Computed values

Crystal  Symmetry  Case  Theory  Remark  Result  lab value
InAl2P2As  I-4m2, no. 119  -4.5% biaxial strain parallel to (110)  evGW@r2SCAN  -  computed band gap 1.80 eV  -
PrCuIn  P-62m, no. 189  -  r2SCAN meta-GGA  -  highest phonon frequency 178 cm-1; mean phonon frequency 106 cm-1; Debye temperature of the mean phonon frequency 204 K; widest phonon gap 13 cm-1; zero point energy 19.7 meV/atom; isochoric specific heat at 298 K 0.229 J/(g K)  -
Ba4In2Te2Se5  P4/mbm, no. 127  evaluated at temperature T = 600 K  r2SCAN+rVV10  -  frequency below which heat is carried in 100 nm grains (50%) 31 cm-1; frequency below which heat is carried in 100 nm grains (90%) 75 cm-1  -
HgZn2S3  Fdd2, no. 43  S on the Hg site  r2SCAN with HSE06 band edges  further charges may be stable  emission width at 300 K (electron capture at charge +1) 0.36 eV  -
Be2SSe  I-42d, no. 122  P = 16 GPa  HISS  -  computed band gap 3.81 eV  -
ZrTi2Se3H3I3  Cm, no. 8  -  rVV10  -  bulk modulus 43 GPa  -
HfNiCu  Cmmm, no. 65  -  r2SCAN meta-GGA  -  states at Fermi level with spin-orbit coupling 0.34 per eV per atom; cohesive energy with spin-orbit coupling 5.15 eV/atom  -
K3H2F  Immm, no. 71  -  SG4  -  electron effective mass 0.68 electron masses  -
Ag (111) on CaO (001) (rock salt type)  -  -  r2SCAN+rVV10  this method failed a lab check: a work of adhesion's change between two substrates  work of separation 0.74 J/m²; work of adhesion (at most twice the metal's surface energy) 0.74 J/m²; contact angle 114 degrees  -
CaPdAu  Imma, no. 74  -  DFT (PBEsol)  -  elastic Debye temperature 260.7 K  -
ZnInAsTe  R3m, no. 160  Te vacancy  r2SCAN+rVV10 with HSE06 band edges  further charges may be stable  transition level above valence band (+2/0) 0.59 eV; transition level below conduction band (+2/0) 0.42 eV  -
IrAu2Sn4  C2/m, no. 12  -  r2SCAN meta-GGA  -  electrons per atom (filled shells, Ir 5d) 8.2; band centre from the Fermi level (filled shells, Ir 5d) -2.80 eV; electrons per atom (filled shells, Au 5d) 9.6; band centre from the Fermi level (filled shells, Au 5d) -5.11 eV; electrons per atom (filled shells, Sn 5s) 1.6; band centre from the Fermi level (filled shells, Sn 5s) -7.25 eV  -
TiTaNb  Fmm2, no. 42  -  r2SCAN meta-GGA  -  states at Fermi level with spin-orbit coupling 1.40 per eV per atom; cohesive energy with spin-orbit coupling 6.13 eV/atom  -
Fr2LiMn3F12  R-3, no. 148  -  r2SCAN+U  -  volume 15.7 Å³ per atom  -
SrSc2F8  C2/m, no. 12  Zr atom occupying a Sc lattice site  r2SCAN with HSE06 band edges  further charges may be stable  emission width at 300 K (hole capture at charge 0) 0.73 eV  -
ZB gallium arsenide  -  interstitial Au, in the growth limit that most favours this defect  r2SCAN with HSE06 band edges  -  formation energy with Fermi level at valence band top (charge +3) 2.67 eV; formation energy with Fermi level at valence band top (charge +2) 2.25 eV; formation energy with Fermi level at valence band top (charge +1) 1.87 eV; formation energy with Fermi level at valence band top (charge 0) 3.21 eV  -
ytterbium fluoride  Pnma, no. 62  evaluated at temperature T = 600 K  r2SCAN meta-GGA  -  lattice thermal conductivity within one 100 nm grain (a) 2.4 W/(m K); lattice thermal conductivity within one 100 nm grain (b) 2.3 W/(m K); lattice thermal conductivity within one 100 nm grain (c) 1.6 W/(m K)  -
KEuBr3  Cmcm, no. 63  -  r2SCAN+rVV10  -  energy above hull 25 meV/atom; cohesive energy 3.74 eV/atom; density 4.24 g/cm³  -
C15H11NOS2  P-1, no. 2  -  r2SCAN+rVV10 shifted to the HSE06 gap  -  refractive index at 589 nm (at 44° from c) 1.67; refractive index at 589 nm (at 23° from a) 2.03; refractive index at 589 nm (at 33° from b) 2.36  -
K3ZnW2O9  Cmme, no. 67  -  r2SCAN+U  -  volume 19.0 Å³ per atom  -
MnPd4PtP  P4/mmm  -  r2SCAN meta-GGA  -  states at the Fermi level per eV per atom of its element (Mn 3d) 0.17; states at the Fermi level per eV per atom of its element (Pd 4d) 0.16; states at the Fermi level per eV per atom of its element (Pt 5d) 0.18; states at the Fermi level per eV per atom of its element (P 3p) 0.29  -
CeAmV2O8  I-4m2  -  r2SCAN+U  -  sizes of spin moments (with spin-orbit coupling, Ce) 0.86 μB; sizes of spin moments (with spin-orbit coupling, Am) 5.31 μB; net spin moment (with spin-orbit coupling) 6.82 μB per formula unit  -
Ti2Ni2Zn  P4/mbm, no. 127  -  r2SCAN meta-GGA  -  elastic constant (C11) 227 GPa; elastic constant (C12) 131 GPa; elastic constant (C13) 118 GPa; elastic constant (C33) 219 GPa; elastic constant (C44) 61.9 GPa; elastic constant (C66) 84.7 GPa  -
LaCo2Si  Cmcm, no. 63  -  r2SCAN meta-GGA  -  elastic constant (C11) 174 GPa; elastic constant (C12) 85.0 GPa; elastic constant (C13) 48.9 GPa; elastic constant (C22) 143 GPa; elastic constant (C23) 82.7 GPa; elastic constant (C33) 184 GPa  -
lithium gallate  Pna21, no. 33  -  r2SCAN meta-GGA  -  energy above hull 0.0 meV/atom; cohesive energy 4.74 eV/atom; density 4.21 g/cm³  density = 4.19 g/cm³ (orthorhombic, class 2mm)
CaFeRhAs2  I-4m2  -  r2SCAN meta-GGA  -  field gradient Vzz (Rh) 2.59 ×10²¹ V/m²; field gradient's asymmetry (Rh) 0.29; field gradient Vzz (As) 11.7 ×10²¹ V/m²; field gradient's asymmetry (As) 0.42; quadrupole coupling size (As) 88.2 MHz; highest NQR line (As) 45.3 MHz  -
K2ScIO6  R-3m  -  r2SCAN shifted to the HSE06 gap  -  onset of direct absorption at 1 per μm 4.56 eV; computed onset above band gap 0.66 eV; onset of direct absorption at 10 per μm 4.93 eV; direct absorption at 589 nm 0.00 per μm; efficiency of an ideal solar cell 0.5 μm thick by direct absorption 0.0 %  -
Rb2Cu3CrF12  C2/m  -  r2SCAN+U  -  site moments (Cr) 1.64 μB  -
MgZrCo2Ni2  Imm2  1 + 1 superlattice  DFT (PBEsol)  -  formation energy -0.32 eV per atom  -
Ta2Al3  C2/m  -  r2SCAN meta-GGA  -  density of states within about 0.2 eV of the Fermi level 0.391 states/eV per atom; Drude plasma energy (mean over directions) 4.102 eV; resistivity times mean free path, ρλ (mean over directions) 16.07 10⁻¹⁶ Ω m²  -
WAg2Ni  P4/mmm  -  PET-OMat-S (machine-learned potential)  doubtful: the cell is unstable against strain in DFT  elastic constant C11 177.2 GPa; elastic constant C12 219.1 GPa; elastic constant C13 111.1 GPa; elastic constant C33 195.9 GPa; elastic constant C44 41.31 GPa  -
hexagonal MnSb (10-10) grown on cubic HfRu (110)  -  -  r2SCAN+rVV10  -  work of separation 2.41 J/m²; shortest distance across 2.58 Å; contact potential 0.27 eV  -